Ba2Pd4GaSn3 (space group P-4m2)
functional: DFT (r2SCAN)
ε_2^inter(3 eV): 5.3
ε_2^inter(5 eV): 6.1

C8H7CoN3OS2 (space group P-1)
functional: r2SCAN+rVV10
C11: 34.1 GPa
C12: 16.3 GPa
C13: 12.4 GPa
C22: 46.9 GPa
C23: 7.6 GPa
C33: 22.5 GPa